First-principles data

| Formula | Symmetry | Theory | Remark | Ratio of bulk modulus to shear modulus | Longitudinal speed of sound [km/s] | Transverse wave speed cT [km/s] | Average sound velocity [km/s] | ΘD [K] | Theoretical minimum κL [W m-1 K-1] |
|---|---|---|---|---|---|---|---|---|---|
| Sr2MgBi2 | Cmc21 | r²SCAN+rVV10 | - | 1.64 | 3.11 | 1.80 | 2.00 | 182 | 0.35 |
| BaPtBi | P-6m2 | r²SCAN+rVV10 | metallic, and in good metals electrons carry most of the heat | 2.82 | 2.94 | 1.44 | 1.62 | 154 | 0.33 |